formula	symmetry	method	remark	total magnetic moment per formula unit [μB]
Cu7Ge	Fm-3m	PBEsol	-	0.00
monoclinic Cu₂MgSiTeSe₃	Cm	r2SCAN+rVV10	-	0.00
tetragonal K₄TiMn₂Sb₄	I4̄2m	r2SCAN+rVV10	-	0.00
tetragonal Cu₂HgHfTe₄	P4̄2m	r2SCAN+rVV10	-	0.00
rhombohedral TlBe₂NpCl₈	R3̄	r2SCAN+U	-	4.00
rhombohedral Sn₂O₃	R3̄	HSE06+D3	-	0.00
trigonal ErMoF₆	P312	r2SCAN+U	4f moments left out; the magnetic order is undecided	3.00
tetragonal Ca₂MnF₆	P4₂/mnm	r2SCAN+U+rVV10	the magnetic order is undecided	5.00
orthorhombic RbVF₄	Cmmm	r2SCAN+U	-	0.00
Sb8Te3	R-3m	r2SCAN+D4	-	0.00
MnCoLiAu6	Cm	r2SCAN+rVV10	another spin order may be lower	6.55
NaLiMoO4	Imma	r2SCAN	-	0.00
orthorhombic BiInS₃	Pnma	r2SCAN+rVV10	-	0.00
Hg5TeS4	I-4	r2SCAN+rVV10	-	0.00
B2 TiCo	Pm3̄m	PBE	-	0.87
zinc-blende PdH	-	r2SCAN	-	0.00